| Formula | Space group | Functional | Remark | Result |
|---|---|---|---|---|
| TiNi$_{9}$Al$_{2}$ | P4/mmm, no. 123 | r²SCAN | - | net moment per formula unit 1.67 μB |
| V$_{6}$IrCo | I4/mmm, no. 139 | r²SCAN | another spin order may be lower | total spin moment 1.58 μB per formula unit |
| AcThBiSb | R3m, no. 160 | r2SCAN+rVV10 | - | net moment 0.00 μB/formula unit |
| ZnFe2S4 | Ama2 | HSE | - | magnetic moment per formula unit 0.00 μB |
| YHf$_{3}$BN$_{3}$ | Pm$\bar{3}$m, no. 221 | r²SCAN | - | total spin moment per formula unit 0.00 μB |
| NaYMn$_{2}$O$_{6}$ | Pmn2$_{1}$, no. 31 | r²SCAN | another spin order may be lower | net moment 6.0 μB/formula unit |
| Ba3Hf2O7 | I4/mmm | r²SCAN | - | net moment per formula unit 0.00 μB |
| Ce$_{6}$CoSn$_{2}$ | P$\bar{6}$2m, no. 189 | GGA-PBEsol | doubtful; another spin order may be lower | net moment per formula unit 1.12 μB |
| Zn2VO4 | Imma | GGA-PBE | - | total spin moment per formula unit 0.00 μB |
| Th$_{3}$Fe$_{4}$Si$_{4}$ | I4/mmm, no. 139 | r²SCAN | - | magnetic moment per formula unit 0.00 μB |
| EuLiTeH | P4/nmm | mBEEF | another spin order may be lower | total spin moment 7.0 μB per formula unit |
| Na$_{2}$POS$_{2}$ | C2/m, no. 12 | r2SCAN+rVV10 | - | total spin moment 0.00 μB/formula unit |
| Zn$_{4}$N$_{2}$Te | I$\bar{4}$, no. 82 | r²SCAN | - | magnetic moment 0.00 μB per formula unit |
| Ca$_{2}$Mn$_{3}$FeC$_{4}$ | C2, no. 5 | GGA-PBEsol | another spin order may be lower | magnetic moment per formula unit 1.77 μB |
| CaYNiGa3 | Cm | r²SCAN | - | magnetic moment 0.00 μB per formula unit |
| ThAuSi | P$\bar{6}$m2, no. 187 | r²SCAN | - | magnetic moment 0.00 μB/formula unit |
| CuFeVO$_{5}$ | P$\bar{1}$, no. 2 | r²SCAN | - | net moment per formula unit 0.00 μB |
| ErLuV2O8 | I-4, No. 82 | PBEsol+SOC | another spin order may be lower | total spin moment per formula unit 2.86 μB |
| SrSn2Sb2 | R-3m | r2SCAN+rVV10 | - | magnetic moment per formula unit 0.00 μB |
| Cs$_{2}$BiO$_{2}$I | C2/m, no. 12 | r2SCANh | - | magnetic moment 0.00 μB per formula unit |
| Y$_{2}$Zr$_{4}$CN$_{2}$ | P$\bar{3}$m1, no. 164 | rev-vdW-DF2 | - | total spin moment 0.00 μB/formula unit |
| W$_{3}$SiN$_{6}$ | Cm, no. 8 | r²SCAN | - | magnetic moment per formula unit 0.00 μB |
| Ir$_{3}$Co | I4/mmm, no. 139 | r²SCAN | - | total magnetic moment 2.64 μB/formula unit |
| YMn2GeN | Cmcm, No. 63 | r²SCAN | - | M$_{tot}$ 0.00 μB per formula unit |
| Y2C | R-3m | GGA-PBEsol | - | magnetic moment 0.38 μB/formula unit |
| MnAu$_{2}$Ga | Fm$\bar{3}$m, no. 225 | HSEsol | another spin order may be lower | net magnetic moment 4.39 μB/formula unit |
| Mn$_{4}$Pt$_{3}$Ni | P4/mmm, no. 123 | HSE | other calculations of this phase find no net moment | total spin moment 18.96 μB/formula unit |
| Sr$_{2}$Pd$_{2}$Ag | Immm, no. 71 | r²SCAN | - | magnetic moment 0.00 μB per formula unit |
| Ni8Zn | I4/mmm | HISS | doubtful: the cell isn't fully relaxed | net magnetic moment 7.77 μB per formula unit |
| NiV$_{5}$Se$_{8}$ | P2$_{1}$/m, no. 11 | GGA-PBEsol | - | M$_{tot}$ 0.00 μB per formula unit |
| SrV$_{2}$O$_{5}$ | Pmmn, no. 59 | HSE | - | net moment 0.00 μB/formula unit |
| KV$_{4}$O$_{10}$ | Cmcm, no. 63 | PBE+U | - | magnetic moment 1.00 μB per formula unit |